{"formula": "TiTa10Nb3C7", "sg": "P3m1", "xc": "r²SCAN", "ΔEf [eV/atom]": -0.66}
{"formula": "RbAlF4", "sg": "P4/mbm, tetragonal", "case": "electron carriers", "xc": "HSE06+SOC", "Seebeck coefficient (1e+18 cm⁻³ doping, 300 K) [uV/K]": -403, "Seebeck coefficient (1e+19 cm⁻³ doping, 300 K) [uV/K]": -212, "Seebeck coefficient (1e+20 cm⁻³ doping, 300 K) [uV/K]": -68}
{"formula": "La2Pd4Ga3Si", "sg": "C222, orthorhombic", "case": "neutral Ga vacancy (5-fold site), 30 atoms per supercell", "xc": "PBEsol", "D(E) averaged from about 0.4 eV below to about 0.4 eV above EF [states/eV per atom]": 0.565}
{"formula": "SrSbAs", "sg": "Pm", "xc": "r²SCAN+rVV10", "mean Bader atomic volume of strontium [Å^3]": 19.7, "mean Bader atomic volume of antimony [Å^3]": 34.9, "mean Bader atomic volume of arsenic [Å^3]": 31.6}
{"formula": "FeCoB2", "sg": "Pmc2_1, orthorhombic", "xc": "r²SCAN", "remark": "metallic, and in good metals electrons carry most of the heat", "B/G": 1.80, "speed of longitudinal sound waves [km/s]": 8.16, "transverse sound velocity [km/s]": 4.61, "mean sound velocity vm [km/s]": 5.13, "Debye temperature TD [K]": 771, "minimal lattice thermal conductivity (k_min) [W/mK]": 2.5}
{"formula": "CsRb2PtO4", "sg": "Immm, orthorhombic", "xc": "HSE06", "calculated direct band gap [eV]": 2.22}
{"formula": "NaCuAlF6", "sg": "P-31c, trigonal", "xc": "r²SCAN", "mh (∥ ab) [m₀]": 21}
{"formula": "KH3Cl4", "sg": "R-3c, rhombohedral", "xc": "r²SCAN", "mean Bader effective charge QB of K [e]": 0.89, "mean Bader effective charge QB of H [e]": 0.40, "mean Bader effective charge QB of Cl [e]": -0.52}
{"formula": "BaCaAg2In2", "sg": "P-3m1, trigonal", "xc": "r²SCAN", "elastic constant C11 [GPa]": 76.6, "elastic constant C12 [GPa]": 39.1, "elastic constant C13 [GPa]": 24.2, "elastic constant C33 [GPa]": 46.5, "elastic constant C44 [GPa]": 7.0, "elastic constant C14 [GPa]": -0.2}
{"formula": "Al2CS", "sg": "I-42d, tetragonal", "xc": "PET-OMAD-S (machine-learned potential)", "mean atomic volume [Å3/atom]": 15.2}
{"formula": "SrB2PtO6", "sg": "R-3, rhombohedral", "case": "ε_biax = +1% in the (11-20) plane", "xc": "HSE06+BSE", "excitation energy of the lowest-lying bright excitonic state [eV]": 3.555}
{"formula": "Al(110) (Fm-3m) grown on CaNb2O6(100) (Pbcn)", "xc": "r²SCAN+rVV10", "shortest film–substrate distance [angstrom]": 3.16, "interface dipole barrier [eV]": 1.42}
{"formula": "LiUNbO6", "sg": "P2_1/c, monoclinic", "xc": "r²SCAN", "elastic constant C46 [GPa]": -8.0}
{"formula": "YGaBr6", "sg": "Fm-3m, cubic", "xc": "r²SCAN", "mean atomic volume [Å3/atom]": 37.4}
{"formula": "ordered Rb0.8K0.2H", "sg": "R-3m, rhombohedral", "xc": "r²SCAN", "wavenumber of the lowest-lying optical phonon at the Brillouin zone centre (negative if imaginary) [cm^-1]": 34.04, "mean electronic dielectric constant ε∞": 2.632, "n_avg (long-wavelength limit, mean over directions)": 1.622, "extraordinary minus ordinary refractive index": 0.001}
{"formula": "ordered Cd0.5Zn0.5Te", "sg": "Cm, monoclinic", "case": "(30-1) surface, CdTe (out of CdZnTe2) termination above CdZnTe2, from the bulk band edges", "xc": "HSE06", "surface electron affinity χ [eV]": 3.79}